HfNbO4 (I41/amd) / PBE / unit cell volume (Z = 4): 256.7 Å³ / volume per atom: 10.69 Å³
tetragonal MnMoWV (P4_2/mmc) / MACE-MPA-0 (machine-learned potential) / conventional cell volume: 114.6 Å³ / number of formula units Z: 2
hexagonal ZrNb4C3 (P6_3/mmc) / PBEsol / unit cell volume (16 atoms): 215.4 Å³
Cs4LiAg3Ti2Te8 (C2) / PBEsol / cell volume (Z = 2): 1250 Å³
Sn2Cd2ZnTe5 (R3m) / HSE06 / unit-cell volume (hexagonal axes, 30 atoms): 1137 Å³
hexagonal CuYSi (P6_3/mmc) / r²SCAN / volume of the unit cell: 111.8 Å³ / number of formula units Z: 2
cubic LaZn4Ba (F-43m) / HSE12 / unit cell volume: 566.7 Å³ / number of formula units Z: 4
Sc2SSe2 (C2/m) / r²SCAN+D3(BJ) / cell volume: 452.6 Å³ / number of formula units Z: 4